Simulation summary

Q: What does r2SCAN+rVV10 give for Sr3(BO3)As (space group P6_3/mmc)?
A: The unit cell volume (Z = 2) is 310.1 Å³.

Q: What does r2SCAN+U give for SrBiMnSbO6 (space group Pc)?
A: The conventional cell volume is 267.0 Å³ and the number of formula units Z is 2.

Q: What does DFT (PBEsol) give for CdSn4Te (space group P-3m1)?
A: The cell volume (Z = 2) is 419.3 Å³.

Q: What does r2SCAN meta-GGA give for In2SiO3 (space group I-42m)?
A: The volume of the unit cell is 791.5 Å³ and the number of atoms in the cell is 48.